DFT results

r2SCAN meta-GGA gives the (11-20) surface of Cu3Al4 [R3m] (5.5 Å film) (remark: doubtful: the cells may differ in a second way, such as a distortion that only some of them made, so their differences needn't come from the stated change) a nearest-neighbor distance averaged over all atoms of 2.472 angstrom, a slab thickness between the outermost nuclei of 4.234 angstrom and a shortest interatomic contact of 2.415 angstrom.
HSE06+D3 predicts that a sheet of ZrTeS4 [C2/m] (3 layers) has a nearest-neighbor distance averaged over all atoms of 2.577 angstrom, a distance between the outermost atomic planes of 14.99 angstrom and an average layer spacing d_avg of 6.031 angstrom.
r2SCAN meta-GGA gives the (101̄0) face of Sc₃ZnN [R3̄c] (t_film = 5.3 Å) a nearest-neighbor distance averaged over all atoms of 2.200 angstrom, a slab thickness between the outermost nuclei of 4.996 angstrom and a shortest interatomic contact of 1.933 angstrom.
r2SCAN meta-GGA predicts that the (0001) face of Fe₆Ga [R3̄m] (t_film = 5.7 Å) has a nearest-neighbor distance averaged over all atoms of 2.431 angstrom, a slab thickness between the outermost nuclei of 4.917 angstrom and a shortest interatomic contact of 2.410 angstrom.
r2SCAN meta-GGA gives Ge₄SSeTe₂ [C2/m] (same cell size and shape as Sn₄SSeTe₂) a nearest-neighbor distance averaged over all atoms of 2.695 angstrom and a mean distance d_avg of the 6 nearest atoms from the Ge site of 3.101 angstrom.
r2SCAN meta-GGA predicts that Ti4Ga2S [C2/m] (on the lattice of Zr4Ga2S) has a nearest-neighbor distance averaged over all atoms of 2.522 angstrom and a mean radius of the first coordination shell around the titanium site of 2.498 angstrom.
r2SCAN meta-GGA predicts that the (1 1 1) face of PdZn₃ [Pm3̄m] (t_film = 6.6 Å) has a nearest-neighbor distance averaged over all atoms of 2.647 angstrom, a slab thickness between the outermost nuclei of 4.734 angstrom and a shortest interatomic contact of 2.583 angstrom.
r2SCAN meta-GGA predicts that Zr₃IrAu₂Zn₃ [P6̄2m] (same cell size and shape as Zr₃IrNi₂Zn₃) has a nearest-neighbor distance averaged over all atoms of 2.604 angstrom and a mean distance d_avg of the 9 nearest atoms from the Au site of 2.702 angstrom.
r2SCAN+D3(BJ) gives TeOF₂ [Pca2₁] (remark: doubtful: two programs disagree under rVV10) a nearest-neighbor distance averaged over all atoms of 1.884 angstrom, a length of lattice vector a of 5.835 angstrom, a length of lattice vector b of 7.866 angstrom and a mean distance d_avg of the 3 nearest atoms from the Te site of 1.891 angstrom.
r2SCAN meta-GGA gives NaCoRhF₆ [P312] (same cell size and shape as AgCoRhF₆) a nearest-neighbor distance averaged over all atoms of 2.053 angstrom and a mean distance d_avg of the 6 nearest atoms from the Na site of 2.407 angstrom.
r2SCAN meta-GGA predicts that Ba₃Sr₃Pb₂SbGe₃ [C2] (biaxially strained by +2% in the (010) plane, cell otherwise fixed) has a nearest-neighbor distance averaged over all atoms of 3.217 angstrom, a shortest Ge nearest-neighbour distance of 2.909 angstrom and a longest Ge bond length in the first coordination shell of 2.935 angstrom.
DFT (PBEsol) gives Zn₂Hg₂SeTe₃ [P3m1] (same cell size and shape as Cd₂Hg₂SeTe₃) a nearest-neighbor distance averaged over all atoms of 2.728 angstrom and a mean distance d_avg of the 4 nearest atoms from the Zn site of 2.742 angstrom.
HSE06 hybrid DFT gives In₃BP₄ [Amm2] (same cell size and shape as Ga₃BP₄) a nearest-neighbor distance averaged over all atoms of 2.148 angstrom and a mean distance d_avg of the 4 nearest atoms from the In site of 2.379 angstrom.
r2SCAN meta-GGA gives GaPSSe3 [P1] (on the lattice of AlPSSe3) a nearest-neighbor distance averaged over all atoms of 2.177 angstrom and a mean distance d_avg of the 4 nearest atoms from the Ga site of 2.397 angstrom.
DFT (PBEsol) gives barium selenide (BaSe) [Fm3̄m] (same cell size and shape as PbSe) a nearest-neighbor distance averaged over all atoms of 3.051 angstrom and a mean distance d_avg of the 6 nearest atoms from the Ba site of 3.051 angstrom.
r2SCAN meta-GGA predicts that Hf2In2N [R-3m] (on the lattice of Ti2In2N) has a nearest-neighbor distance averaged over all atoms of 2.367 angstrom and a mean distance d_avg of the 3 nearest atoms from the Hf site of 2.184 angstrom.